According to DFT (r2SCAN), Ce1 O7 Pa2 in R-3m has a calculated direct gap Eg^dir of 1.74 eV and a calculated band gap with SOC of 1.50 eV.
At the optB86b-vdW level, Al3 Au8 in R-3c (remark: doubtful: it includes the strain energy of another functional's geometry) shows a formation energy from the elements of -0.29 eV per atom.
According to r2SCAN+rVV10, C4H5CdN3O6 in P21/c has a N 2p PDOS per atom integrated over occupied states of 3.5, a normalized first moment of the occupied N 2p projected density of states about the VBM of -4.66 eV, a H 1s PDOS per atom integrated over occupied states of 0.4 and a normalized first moment of the occupied H 1s projected density of states about the VBM of -6.91 eV.
At the r2SCAN with HSE06 band edges level, NbSn2 on GaN(000-1) (remark: this method failed its lab check) shows a Schottky barrier height for electrons of 2.19 eV and a Schottky barrier height for holes of 0.96 eV.
According to r2SCAN+U+rVV10, FeNpI6 in P-31m has a formation energy from the elements of -0.86 eV per atom.
At the r2SCAN+U and HSE06 level, LiMnP3O9 in P212121 shows a frequency of the strongest IR mode of 960 cm^-1, an absolute infrared intensity of the most intense band of 1185 km/mol, a sum of IR intensities of 9892 km/mol and a highest polar LO phonon frequency of 1309 cm^-1.
At the DFT (r2SCAN) level, CoNiRh in P21/m shows an avg. Bader charge (Co) of 0.24 e, an avg. Bader charge (Ni) of 0.07 e and an avg. Bader charge (Rh) of -0.31 e.
According to r2SCAN+U, Cu2 In1 O6 Ru1 in C2/c has an EFG Vzz (Cu) of -17.8 ×10²¹ V/m², an electric field gradient asymmetry η at the copper nucleus of 0.47, an absolute value of the nuclear quadrupole coupling constant of copper of 94.7 MHz, a highest zero-field quadrupole resonance frequency of the Cu nuclei of 49.1 MHz, an EFG Vzz (In) of 8.27 ×10²¹ V/m² and an electric field gradient asymmetry η at the indium nucleus of 0.04.
According to r2SCAN+rVV10, H1 Rb1 Se3 Si1 in C2/m has an EFG Vzz (H) of 0.29 ×10²¹ V/m², an electric field gradient asymmetry η at the hydrogen nucleus of 0.22, an absolute value of the nuclear quadrupole coupling constant of hydrogen of 0.020 MHz and a highest zero-field quadrupole resonance frequency of the H nuclei of 0.016 MHz.
According to DFT (r2SCAN), O3 Sr1 Te1 in P21/c (600 K) has a κL along a of 0.93 W/mK, a κL along b of 1.3 W/mK and a κph ∥ c of 1.2 W/mK.
According to DFT (r2SCAN), Mo1 Nb2 V3 in R-3m has an imaginary part of the interband dielectric function at 3 eV of 19 and an imaginary part of the interband dielectric function at 5 eV of 15.
At the PBEsol+DMFT level, L12 TiAl3 in Pm-3m shows a largest persistent d-electron local moment in the paramagnet of 0.174 μB, a maximum instantaneous local moment of a d shell of 1.657 μB and a mass enhancement m*/m of 1.132.
At the DFT (PBEsol) level, the neutral sulfur self-interstitial (S_i) in Pb6 S1 Se1 Te4 in P1 (36-atom cell, chemical potentials of the pure elements) shows an energy of formation of 0.72 eV.
At the r2SCAN+rVV10 level, Eu1 F12 Sb2 in C2 shows an E_vac − E_CBM (monolayer) of 5.31 eV, a single-layer total magnetization of 7 μB per formula unit, a vertical distance between the top and bottom atoms of a layer of 7.21 Å, an interlayer distance in the bulk crystal of 9.52 Å and a minimum interatomic separation between neighbouring layers of 2.78 Å.
At the PBEsol with the coupling to phonons level, Be6 Cu7 in R-3m shows a Sommerfeld coefficient of 15.34 mJ/(mol K²).
According to B3LYP, Y4In3Al(AsO4)8 in I-42m has a calculated E_gap of 4.61 eV.
According to DFT (PBEsol), Ag2 Cs1 K1 Te2 in P-3m1 has a minimum optical phonon frequency ω_min at the Γ point (imaginary modes negative) of 35.70 cm^-1.
According to DFT (r2SCAN), In1 N1 Zr3 in Pmmm has an unscreened intraband plasma energy of 3.37 eV, an unscreened plasma energy (minimum over polarisation directions) of 2.61 eV, a lowest volume plasmon energy Ep of 14.37 eV, a solar absorptance αs (opaque) of 45 %, a visible transmittance T_vis at a film thickness of 10 nm of 24 % and a hyperbolic bandwidth of 0.00 eV.
According to r2SCAN+rVV10, Ge(110) with a PbClF(001) overlayer, coincidence cell 2 has an interfacial work of separation of 0.302 J m-2, a shortest film–substrate distance of 2.45 Å and an interface dipole potential of 0.0188 eV.
At the HSE06 with spin–orbit coupling level, holes in κ-Ga2O3 (remark: The holes are so heavy that they may hop rather than move in bands, which the calculation assumes) shows a Seebeck coefficient S at T = 900 K and doping concentration 1e+18 cm⁻³ of 853 μV K⁻¹, a Seebeck coefficient S at T = 900 K and doping concentration 1e+19 cm⁻³ of 654 μV K⁻¹, a Seebeck coefficient S at T = 900 K and doping concentration 1e+20 cm⁻³ of 456 μV K⁻¹ and a Seebeck coefficient S at T = 900 K and doping concentration 1e+21 cm⁻³ of 260 μV K⁻¹.
At the DFT (r2SCAN) level, Ir2 Ru1 Y4 in R-3m shows a mean atomic volume of 22.3 Å3/atom.
According to r2SCAN+rVV10, Fr2 Ni3 S4 in Fmmm has an EFG Vzz (Fr) of -12.5 ×10²¹ V/m², an electric field gradient asymmetry η at the francium nucleus of 0.59, an EFG Vzz (S) of -1.93 ×10²¹ V/m², an electric field gradient asymmetry η at the sulfur nucleus of 0.19, an absolute value of the nuclear quadrupole coupling constant of sulfur of 3.24 MHz and a highest zero-field quadrupole resonance frequency of the S nuclei of 1.63 MHz.
According to r2SCAN+rVV10, Cl5 Cs1 La1 Na1 in C2/c has an absolute value of the nuclear quadrupole coupling constant of sodium of 1.78 MHz, a highest zero-field quadrupole resonance frequency of the Na nuclei of 0.928 MHz, an EFG Vzz (La) of 6.82 ×10²¹ V/m², an electric field gradient asymmetry η at the lanthanum nucleus of 0.45, an absolute value of the nuclear quadrupole coupling constant of lanthanum of 34.0 MHz and a highest zero-field quadrupole resonance frequency of the La nuclei of 7.13 MHz.
At the r2SCAN+rVV10 level, As1 Cd2 I3 Zn1 in Pm shows a formation energy from the elements of -0.49 eV per atom.
According to PET-OMAD-S (machine-learned potential), silicon on the arsenic site (SiAs) in As1 Cu1 Zn1 in Cmc21 (substituted fraction x = 1/8) has an energy of substitution of 0.33 eV.
At the DFT (r2SCAN) level, HfB2/AlN(000-1) shows a specific interfacial energy of 2.53 J m-2.
According to r2SCAN+rVV10, Mo0.5W0.5Se2 on MoSSe has an adhesion energy of 17.51 meV/Å^2, a d_interlayer of 3.541 Å and an interface dipole energy of 0.013 eV.
At the HSE06 with spin–orbit coupling level, electrons in Ba1 Tl2 in P63/mmc shows a maximum PF/τ at 300 K of 24 ×10¹⁰ W/(m K² s), a maximum PF/τ at 600 K of 50 ×10¹⁰ W/(m K² s) and a maximum PF/τ at 900 K of 62 ×10¹⁰ W/(m K² s).
According to r2SCAN+U, F6 In1 Tl2 V1 in P-1 has an EFG Vzz (V) of -9.22 ×10²¹ V/m², an electric field gradient asymmetry η at the vanadium nucleus of 0.13, an absolute value of the nuclear quadrupole coupling constant of vanadium of 11.6 MHz and a highest zero-field quadrupole resonance frequency of the V nuclei of 2.48 MHz.
According to r2SCAN+rVV10, C10H10CuN2O4 in P-1 has a mean atomic volume of 9.9 Å3/atom.
At the DFT (r2SCAN) level, Pt3 Si1 Sr3 in C2/m shows a bulk modulus K of 54 GPa.
At the r2SCAN+rVV10 shifted to the HSE06 gap level, Cs3 Cu1 K2 P2 in R-3m shows a calculated offset of the absorption onset above the band gap of 0.02 eV, an absorption threshold for vertical transitions at α = 10 μm⁻¹ of 2.61 eV, a direct absorption coefficient at 589 nm of 0.00 per μm and a maximum theoretical PV efficiency for a 0.5-micrometer-thick absorber (direct absorption only) of 19.8 %.